formula; space group; functional; result
Li6CTe; P-6m2, hexagonal; PET-OMat-S (machine-learned potential); "conventional cell volume 123.9 Å³; number of formula units Z 1; volume per atom 15.49 Å³"
ZrFeIrIn; F-43m; PBEsol; "unit cell volume 254.1 Å³; number of formula units Z 4"
Sr7Sn(BO3)6; R-3, rhombohedral; r2SCAN; "unit cell volume (hexagonal axes) 1246 Å³; number of formula units Z 3"
Cs2Na2SiO4; P-1, triclinic; PBE; "volume of the unit cell 343.1 Å³; number of formula units Z 2; volume per atom 19.06 Å³"
Li2TaO2; C2/m, monoclinic; PBEsol; conventional cell volume (10 atoms) 89.59 Å³
ThAu2P2; P-3m1, trigonal; r2SCAN; unit cell volume (Z = 1) 104.2 Å³
AuSe2O5; C2/c, monoclinic; r²SCAN+rVV10; "unit cell volume 477.4 Å³; number of formula units Z 4"
Ga2Al2Se3S; P3m1; rev-vdW-DF2; "unit cell volume 387.7 Å³; number of atoms in the cell 16; volume per atom 24.23 Å³"
wurtzite cadmium selenide; -; PBE; "volume of the conventional unit cell 118.6 Å³; number of formula units Z 2"
zinc-blende mercury telluride; -; PBEsol; unit cell volume (8 atoms) 276.8 Å³
Zn2SnSe4; P-42m, tetragonal; r²SCAN+D3(BJ)-ATM; unit cell volume (Z = 1) 176.0 Å³
Cu3TiO4; C2/m, monoclinic; r²SCAN+U; cell volume (Z = 2) 189.8 Å³